PET-MAD-S 1.6 (machine-learned potential) gives the tin silicide SnSi5 (space group Amm2) a unit-cell volume (Z = 4) of 535.6 Å³.
r2SCAN+U gives the strontium nickel ruthenium oxide SrNiRuO6 (space group P312) a unit-cell volume (9 atoms) of 116.3 Å³ and a volume per atom of 12.92 Å³.
DFT-PBEsol gives titanium mononitride (TiN) a unit-cell volume of 74.43 Å³ and a number of atoms in the cell of 8.
HSE06+D3 predicts that alpha-Bi2O2(SeO3) has a unit-cell volume (Z = 8) of 994.6 Å³.
MACE-MPA-0 (machine-learned potential) predicts that the Ta-W compound Ta5W (space group P4/mmm) has a unit-cell volume (6 atoms) of 107.4 Å³.
DFT-HSE06 gives Mn2CoAl (space group F-43m) (remark: doubtful: the run may have ended in a false, metastable or unconverged electronic or spin state) a unit-cell volume (Z = 4) of 211.5 Å³.
WC gives Ta3VSe10 (space group Amm2) a unit-cell volume (28 atoms) of 894.4 Å³.
DFT-PBEsol gives the Mo-W-Al compound Mo4W3Al (space group Pmmm) a unit-cell volume (8 atoms) of 122.8 Å³.
DFT-r2SCAN gives cubic antiperovskite Ca3GeO (space group Pm-3m) a unit-cell volume (5 atoms) of 104.9 Å³.
DFT-PBEsol predicts that the niobium nickel silicide NbNiSi (space group F-43m) has a unit-cell volume (Z = 4) of 177.0 Å³ and a volume per atom of 14.75 Å³.
PET-MAD-S 1.6 (machine-learned potential) gives In2PAs (space group P3m1) a unit-cell volume (16 atoms) of 355.3 Å³.
PET-OMat-S (machine-learned potential) predicts that RhAg3Cu4 (space group Pmm2) has a unit-cell volume of 115.0 Å³ and a number of atoms in the cell of 8.